Calculated properties

compound & space group & functional & remark & result & lab value \\
\hline
cubic perovskite thallium manganese chloride & Pm-3m & vdW-DF-cx & - & elastic modulus C33 67.5 GPa; elastic modulus C44 17.9 GPa; elastic modulus C66 17.9 GPa & - \\
hcp Re & P63/mmc & HSE06 & - & elastic modulus C33 759 GPa; elastic modulus C44 149 GPa; elastic modulus C66 213 GPa & C33 = 683.5 GPa (hexagonal, single crystal, 298 K), C44 = 162.5 GPa (single crystal, 298 K, adiabatic), C66 = 171.4 GPa (hexagonal, single crystal, 298 K) \\
ordered In0.2Ga0.8N & I-4m2 & PBEsol & - & elastic modulus C33 249.7 GPa; elastic modulus C44 125.0 GPa; VRH Poisson's ratio 0.281; empirical Vickers hardness estimate 13.62 GPa; longitudinal wave speed c_L in a polycrystal 6.825 km/s; polycrystalline transverse sound velocity 3.769 km/s & - \\
ordered Ta1.5Nb0.5Mo & P4/mmm & PBEsol & - & elastic modulus C33 328.2 GPa; elastic modulus C44 55.23 GPa; VRH Poisson's ratio 0.368; longitudinal wave speed c_L in a polycrystal 4.763 km/s; polycrystalline transverse sound velocity 2.175 km/s; θ_D from the mean sound velocity 285.5 K & - \\
cadmium silicon phosphide chalcopyrite & - & revPBE & - & elastic modulus C33 95.4 GPa; elastic modulus C44 51.9 GPa; elastic modulus C66 48.1 GPa & - \\
geversite (platinum diantimonide) & - & vdW-DF3-opt2 & - & elastic modulus C33 219 GPa; elastic modulus C44 45.7 GPa; elastic modulus C66 45.7 GPa & C44 = 59 GPa (pyrite, single crystal, 298 K, ultrasonic pulse-echo) \\
NbBaB4 & P6/mmm & r²SCAN & - & elastic modulus C33 313.5 GPa; elastic modulus C44 127.5 GPa; VRH Poisson's ratio 0.153; longitudinal wave speed c_L in a polycrystal 7.621 km/s; polycrystalline transverse sound velocity 4.878 km/s; θ_D from the mean sound velocity 698.5 K & - \\
Ti2CAs & P63/mmc & PBEsol & - & elastic modulus C33 315.5 GPa; elastic modulus C44 158.5 GPa; VRH Poisson's ratio 0.294; longitudinal wave speed c_L in a polycrystal 7.121 km/s; polycrystalline transverse sound velocity 3.847 km/s; θ_D from the mean sound velocity 545.0 K & - \\
BiMn2O5 & Pbam & r2SCANh & - & elastic modulus C33 298 GPa; elastic modulus C44 84.8 GPa; elastic modulus C66 73.3 GPa & - \\
Ir2Cu2Rh & C2/m & PBEsol & doubtful: it relaxed to a cell whose proportions differ from the given one's by over 8% & elastic modulus C33 434.1 GPa; elastic modulus C44 95.70 GPa; VRH Poisson's ratio 0.295; longitudinal wave speed c_L in a polycrystal 5.295 km/s; polycrystalline transverse sound velocity 2.854 km/s; θ_D from the mean sound velocity 402.6 K & - \\
Ti3Zn2Ga & P4/mmm & PBEsol & - & elastic modulus C33 164.6 GPa; elastic modulus C44 110.8 GPa; VRH Poisson's ratio 0.321 & - \\
SnInSc4C2 & P-6m2 & PBEsol & - & elastic modulus C33 184.5 GPa; elastic modulus C44 52.69 GPa; VRH Poisson's ratio 0.236; longitudinal wave speed c_L in a polycrystal 5.901 km/s; polycrystalline transverse sound velocity 3.470 km/s; θ_D from the mean sound velocity 437.7 K & - \\